Compound	Symmetry	Method	Result
KLi2CuO2	C2/m	r²SCAN	unit cell volume 182.3 Å³; number of atoms in the cell 12; volume per atom 15.19 Å³
MnP-type zirconium monotelluride	-	r²SCAN	unit cell volume 198.3 Å³; number of formula units Z 4
Ti7Nb8C16Bi	P-1	r²SCAN	unit cell volume (32 atoms) 355.8 Å³; volume per atom 11.12 Å³
FeCo5Ni12	Cmmm	r²SCAN	unit cell volume 382.1 Å³; number of formula units Z 2; volume per atom 10.61 Å³